Calculated properties

DFT (r2SCAN) predicts that HgMg₂Zn₂STe₄ in P1 has a cell volume per atom of 29.5 A^3/atom.